SnZn2Mg2 in No. 65 by DFT (r2SCAN) -> field gradient's asymmetry (Sn) 0.15
HfInF6 in No. 225 by DFT (r2SCAN) -> field gradient's asymmetry (F) 0.00
CaBa4Sb3O12 in No. 229 by DFT (r2SCAN) -> field gradient's asymmetry (Sb) 0.00, quadrupole coupling size (Sb) 326 MHz, highest NQR line (Sb) 97.8 MHz
Sc6O2N in No. 148 by DFT (r2SCAN) -> field gradient's asymmetry (N) 0.00
SnAgLiCl6 in No. 163 by DFT (r2SCAN) -> field gradient's asymmetry (Cl) 0.43, quadrupole coupling size (Cl) 34.6 MHz, highest NQR line (Cl) 17.8 MHz
PtPdB in No. 10 by DFT (r2SCAN) -> field gradient's asymmetry (Pd) 1, quadrupole coupling size (Pd) 91.5 MHz, highest NQR line (Pd) 24.2 MHz
CsLi2CeBr6 in R-3 by r2SCAN+U -> field gradient's asymmetry (Br) 0.40, quadrupole coupling size (Br) 23.6 MHz, highest NQR line (Br) 12.1 MHz
Rh4Ag3CaO12 in No. 204 by DFT (r2SCAN) -> field gradient's asymmetry (O) 0.13, quadrupole coupling size (O) 8.53 MHz, highest NQR line (O) 2.55 MHz
IrTlCsF6 in No. 149 by DFT (r2SCAN) -> field gradient's asymmetry (Cs) 0.00, field gradient Vzz (Tl) 11.3 ×10²¹ V/m², field gradient's asymmetry (Tl) 0.00
AgPtIr in No. 129 by DFT (r2SCAN) -> field gradient's asymmetry (Ag) 0.00